Calculated properties

| Crystal | Symmetry | Theory | Result |
|---|---|---|---|
| xilingolite (Pb₃Bi₂S₆) | - | r2SCAN+rVV10 | phonon entropy at 50 K 90 J/(mol K); phonon entropy at 100 K 201 J/(mol K); phonon entropy at 200 K 360 J/(mol K); phonon entropy at 298 K 463 J/(mol K); phonon entropy at 600 K 650 J/(mol K); phonon entropy at 1000 K 790 J/(mol K) |
| tetragonal MgRh₄Sn₆ | I-42m | r2SCAN | energy above hull (E_hull) 9 meV atom⁻¹; E_coh 4.37 eV atom⁻¹; total DOS at the Fermi energy 0.24 per eV per atom; bare electronic specific heat coefficient γ 6.3 mJ/(mol K²); mass per unit volume 8.34 g cm⁻³; formation energy E_f calculated with spin–orbit coupling (SOC) -0.457 eV atom⁻¹ |
| Dy-124 (Ba₂DyCu₄O₈) | - | r2SCAN | energy above hull (E_hull) 0.0 meV atom⁻¹; total DOS at the Fermi energy 0.15 per eV per atom; bare electronic specific heat coefficient γ 5.2 mJ/(mol K²); mass per unit volume 6.76 g cm⁻³; total moment (4f moments not included) 0.00 μB per formula unit |
| rhombohedral ZnF₃ | R-3c | r2SCAN | energy above hull (E_hull) 101 meV atom⁻¹; E_coh 2.88 eV atom⁻¹; total DOS at the Fermi energy 0.27 per eV per atom; bare electronic specific heat coefficient γ 2.56 mJ/(mol K²); mass per unit volume 4.27 g cm⁻³ |
| monoclinic LaY₃Se₆ | P2₁/m | r2SCAN+rVV10 | phonon entropy at 50 K 44 J/(mol K); phonon entropy at 100 K 140 J/(mol K); phonon entropy at 200 K 284 J/(mol K); phonon entropy at 298 K 378 J/(mol K); phonon entropy at 600 K 549 J/(mol K); phonon entropy at 1000 K 676 J/(mol K) |
| monoclinic Ga₄PN₃ | Cm | PET-OMAD-S (machine-learned potential) | α_V/3 (300 K) 4.585 ×10⁻⁶ K⁻¹; thermodynamic Grüneisen parameter γ_th at 300 K 0.777; C_p at 300 K 156.72 J/(mol K); absolute entropy at 298.15 K 162.72 J/(mol K) |
| Hg3VS2F6 | C2/m | r2SCAN+U+rVV10 | isochoric molar heat capacity at 50 K 89 J/(mol K); isochoric molar heat capacity at 100 K 152 J/(mol K); isochoric molar heat capacity at 200 K 228 J/(mol K); isochoric molar heat capacity at 298 K 259 J/(mol K); isochoric molar heat capacity at 600 K 288 J/(mol K); isochoric molar heat capacity at 1000 K 295 J/(mol K) |
| hexagonal ScNi₃ | P6₃/mmc | r2SCAN | energy above hull (E_hull) 51 meV atom⁻¹; E_coh 4.85 eV atom⁻¹; total DOS at the Fermi energy 0.80 per eV per atom; bare electronic specific heat coefficient γ 7.52 mJ/(mol K²); mass per unit volume 7.31 g cm⁻³ |